Computed values

| Compound | Symmetry | Case | Theory | Formation energy [eV atom⁻¹] |
|---|---|---|---|---|
| LaTixCo1−xO3 (x = 0.25) | Pnma, #62 | configurationally random alloy | r2SCAN+U | -2.88 |
| ZrTaNb | P3m1, #156 | - | r2SCAN | 0.10 |
| SrCaAgF5 | P4/nmm, #129 | - | r2SCAN | -3.44 |
| Pd6Al5 | P-1, #2 | NSP calculation | r2SCAN | -0.79 |
| SrAg2SiS4 | I222 | - | r2SCAN+rVV10 | -1.02 |
| TiMoAl2 | P4/mmm, #123 | - | r2SCAN | -0.35 |
| Mo3Te2S4 | P3m1, #156 | - | r2SCAN+rVV10 | -0.68 |
| SrHg3Ti4O12 | Im-3, #204 | - | r2SCAN | -2.45 |
| ZnNiSnO(PO4)2 | Pnma, #62 | - | r2SCAN+U | -2.08 |
| C9H10O3 | P21 | - | r2SCAN+rVV10 | -0.32 |
| MgTiPd2Ga2 | P-3m1, #164 | - | r2SCAN | -0.59 |
| NbAlN2 | P3m1, #156 | - | rVV10 | -0.98 |